Ca3Ni4Zn4 (space group I-43m) by r2SCAN => ε″ (interband, 3 eV) 8.2, ε″ (interband, 5 eV) 4.6